## orthorhombic TiSm₂O₅
r2SCAN results
volume of the conventional unit cell (Z = 4): 455.7 Å³
volume per atom: 14.24 Å³

## Al₂ZnMgO₅ (P3m1)
r2SCAN results
volume of the conventional unit cell (Z = 4): 343.4 Å³

## Hf2ZrSnO8 (I-42m)
PBEsol results
volume of the conventional unit cell (Z = 2): 266.9 Å³
volume per atom: 11.12 Å³

## InTa₇ (Cmmm)
PET-OMat-S (machine-learned potential) results
volume of the conventional unit cell: 298.9 Å³
number of formula units Z: 2

## anti-Ruddlesden-Popper Bi₂Ba₄O
r²SCAN+rVV10 results
volume of the conventional unit cell: 516.0 Å³
number of atoms in the cell: 14

## CdS (P6₃/mmc)
SevenNet-0 (machine-learned potential) results
volume of the conventional unit cell: 84.48 Å³
number of atoms in the cell: 4

## HgZn₅S₄Se₂ (P3m1)
Stillinger-Weber (force field) results
volume of the conventional unit cell (Z = 1): 260.1 Å³
volume per atom: 21.67 Å³

## BaCoGe2O6 (C2/c)
PBE+U results
volume of the conventional unit cell: 552.8 Å³
number of formula units Z: 4

## AlTaO4 (P-4m2)
PBE results
volume of the conventional unit cell: 60.25 Å³
number of formula units Z: 1

## CuCo₂Hf₂ (P4/mbm)
HSE06 results
remark: doubtful: it relaxed to a cell whose proportions differ from the given one's by over 8%
volume of the conventional unit cell: 152.3 Å³
number of formula units Z: 2

## heazlewoodite (Ni₃S₂)
PBE results
volume of the conventional unit cell (hexagonal axes, Z = 3): 202.3 Å³

## PtRu₃Ta₂Mg₂ (Pn3̄m)
PBE results
volume of the conventional unit cell (16 atoms): 248.8 Å³

## Ti₂ZrHfN₂ (Amm2)
PBEsol results
volume of the conventional unit cell: 164.4 Å³
number of formula units Z: 2
volume per atom: 13.70 Å³

## Ni₃Na₆O₁₀ (C2/m)
r2SCAN results
volume of the conventional unit cell (38 atoms): 412.3 Å³
volume per atom: 10.85 Å³

## NiSr₃O₄ (Pm3̄m)
r2SCAN results
volume of the conventional unit cell (Z = 1): 123.5 Å³
volume per atom: 15.44 Å³

## HfNbTi2C4 (Pmm2)
PBEsol results
volume of the conventional unit cell (8 atoms): 86.22 Å³

## Ir₂MgN₆ (Cmmm)
PBEsol results
volume of the conventional unit cell (Z = 4): 404.6 Å³

## rock-salt GeSe (Fm-3m)
rev-vdW-DF2 results
volume of the conventional unit cell (8 atoms): 179.3 Å³
volume per atom: 22.41 Å³

## double perovskite IrCoLa₂O₆
r²SCAN+U results
volume of the conventional unit cell: 251.6 Å³
number of atoms in the cell: 20
volume per atom: 12.58 Å³

## BaGeO₃ (Pnma)
r2SCAN results
volume of the conventional unit cell (20 atoms): 330.0 Å³
volume per atom: 16.50 Å³

## InPtLaO₆ (P312)
r2SCAN results
volume of the conventional unit cell: 128.9 Å³
number of formula units Z: 1

## ZnCu₄La₅ (P4/mmm)
MACE-MPA-0 (machine-learned potential) results
volume of the conventional unit cell (Z = 1): 249.3 Å³
volume per atom: 24.93 Å³

## PdLiF₂ (P6₃/mmc)
r2SCAN results
volume of the conventional unit cell: 84.80 Å³
number of atoms in the cell: 8
volume per atom: 10.60 Å³

## Ga₂CuPt₄La (C2/m)
PET-OMat-S (machine-learned potential) results
volume of the conventional unit cell (Z = 2): 285.1 Å³
volume per atom: 17.82 Å³